compound; symmetry; system; functional; result
CoNiRu2Cu3; Imm2, No. 44; -; PBEsol; "DOS near E_F (about ±0.4 eV) 1.136 states/eV per atom; degree of spin polarisation around E_F -2.95 %; maximum site-projected spin moment 0.635 μ_B; E_mix (ref. CoNi3Cu3 and CoRu3Cu3, both Imm2) 32.26 meV per atom"
Fe4Zn3; -; film, in (001) orientation,, thickness ≈ 10 Å, indexed as {100} in the underlying cubic cell; PBEsol+DMFT; "maximum dynamically screened moment of a d shell in the paramagnetic state 1.531 μ_B; largest equal-time local magnetic moment of any d shell 2.194 μ_B; quasiparticle mass renormalization 3.184"